Computed values

r²SCAN gives La₂ScNi₉ (space group R3̄m) an EFG Vzz (La) of -5.75 ×10²¹ V/m², an electric field gradient asymmetry η at the lanthanum nucleus of 0.00, an unsigned quadrupole coupling constant (QCC) of La of 28.6 MHz, a La NQR frequency ν_NQR (highest line) of 6.13 MHz, an EFG Vzz (Sc) of 4.27 ×10²¹ V/m² and an electric field gradient asymmetry η at the scandium nucleus of 0.00. r²SCAN gives Ti2FeRh9 (space group P4/mmm) an EFG Vzz (Ti) of -0.26 ×10²¹ V/m², an electric field gradient asymmetry η at the titanium nucleus of 0.00, an unsigned quadrupole coupling constant (QCC) of Ti of 1.58 MHz, a Ti NQR frequency ν_NQR (highest line) of 0.338 MHz, an EFG Vzz (Fe) of 0.15 ×10²¹ V/m² and an electric field gradient asymmetry η at the iron nucleus of 0.00. r²SCAN predicts that Nb₆FeAs₂ (space group P6̄2m) has an EFG Vzz (Fe) of 0.10 ×10²¹ V/m², an electric field gradient asymmetry η at the iron nucleus of 0.00, an EFG Vzz (As) of 1.32 ×10²¹ V/m², an electric field gradient asymmetry η at the arsenic nucleus of 0.00, an unsigned quadrupole coupling constant (QCC) of As of 9.92 MHz and an As NQR frequency ν_NQR (highest line) of 4.96 MHz. r²SCAN+U predicts that LaNiF₇ (space group P2₁/c) has an EFG Vzz (La) of -11.1 ×10²¹ V/m², an electric field gradient asymmetry η at the lanthanum nucleus of 0.73, an unsigned quadrupole coupling constant (QCC) of La of 55.3 MHz, a La NQR frequency ν_NQR (highest line) of 11.2 MHz, an EFG Vzz (Ni) of 0.32 ×10²¹ V/m² and an electric field gradient asymmetry η at the nickel nucleus of 0.34. r²SCAN gives MgZnIn₂F₆ (space group Fm3̄m) an EFG Vzz (Mg) of 0.00 ×10²¹ V/m², an EFG Vzz (Zn) of 0.00 ×10²¹ V/m², an EFG Vzz (In) of 0.00 ×10²¹ V/m², an EFG Vzz (F) of 6.77 ×10²¹ V/m² and an electric field gradient asymmetry η at the fluorine nucleus of 0.00. r²SCAN+rVV10 predicts that KTl₂BS₃ (space group P2₁/m) has an EFG Vzz (K) of 1.11 ×10²¹ V/m², an electric field gradient asymmetry η at the potassium nucleus of 0.63, an unsigned quadrupole coupling constant (QCC) of K of 1.61 MHz, a K NQR frequency ν_NQR (highest line) of 0.857 MHz, an EFG Vzz (Tl) of 11.7 ×10²¹ V/m² and an electric field gradient asymmetry η at the thallium nucleus of 0.97. r²SCAN predicts that Ca4Ni3(CN)2C (space group C2/m) has an EFG Vzz (N) of 1.84 ×10²¹ V/m², an electric field gradient asymmetry η at the nitrogen nucleus of 0.48, an unsigned quadrupole coupling constant (QCC) of N of 0.909 MHz and a N NQR frequency ν_NQR (highest line) of 0.791 MHz. r²SCAN+rVV10 predicts that CuScSb₂S₅ (space group Cmc2₁) has an EFG Vzz (Cu) of -1.25 ×10²¹ V/m², an electric field gradient asymmetry η at the copper nucleus of 0.82, an unsigned quadrupole coupling constant (QCC) of Cu of 6.67 MHz, a Cu NQR frequency ν_NQR (highest line) of 3.69 MHz, an EFG Vzz (Sc) of -0.76 ×10²¹ V/m² and an electric field gradient asymmetry η at the scandium nucleus of 0.51.